With r2SCAN, we obtain for sodium calcium copper hydride (NaCaCu2H6) (space group Fm-3m, #225) a formation energy of -0.26 eV/atom.
With r2SCAN, we obtain for In2Al2SbAs3 (space group P3m1) a formation energy of -0.39 eV/atom.
With MACE-MPA-0 (machine-learned potential), we obtain for Pd3Si (space group Pm-3m) a formation energy of -0.40 eV/atom. In the lab, Pd3Si (Pnma) shows a formation enthalpy of -253 kJ/mol (298 K).
Calculations on manganese nickel germanide (Mn2Ni5Ge) (space group Pbam, #55) with r2SCAN yield a formation energy of -0.27 eV/atom.
Calculations on intermetallic Ba2AgZn6Ga (space group C2/m, #12) with r2SCAN yield a formation energy of -0.22 eV/atom.
Calculations on Ga2SiS (space group I-42d, #122) with r2SCAN yield a formation energy of -0.34 eV/atom.
Calculations on SnHf2SiO8 (space group C2/m, #12) with MS-PBEl (remark: doubtful: it includes the strain energy of another functional's geometry) yield a formation energy of -2.69 eV/atom.
Calculations on cadmium zinc telluride (Cd4Zn3Te7) (space group R3m, #160) with SCAN+rVV10 (remark: doubtful: it includes the strain energy of another functional's geometry) yield a formation energy of -0.42 eV/atom.
Calculations on beta-mercury tetraborate with r2SCAN yield a formation energy of -2.19 eV/atom.
With MACE-MPA-0 (machine-learned potential), we obtain for uranium iron boride (UFe4B) (space group P6/mmm, #191) a formation energy of -0.17 eV/atom.
Calculations on CdHg2S2Se (space group R3m, #160) with WC yield a formation energy of -0.38 eV/atom.
Calculations on ZrCoGa5 (space group P4/mmm) with HSE06 (remark: doubtful: it includes the strain energy of another functional's geometry) yield a formation energy of -0.39 eV/atom.
With WC, we obtain for intermetallic Ta2RuCo3 (space group R-3m, #166) (remark: doubtful: it includes the strain energy of another functional's geometry) a formation energy of -0.21 eV/atom.
With PBEsol, we obtain for barium platinum sulfide (BaPtS3) (space group P63/mmc, #194) a formation energy of -1.05 eV/atom.
Calculations on strontium palladium copper germanide (Sr2PdCu3Ge4) (space group P-4m2, #115) with r2SCAN yield a formation energy of -0.44 eV/atom.
Calculations on Zn2GeS4 (space group I-4, #82) with r2SCAN+rVV10 yield a formation energy of -0.72 eV/atom.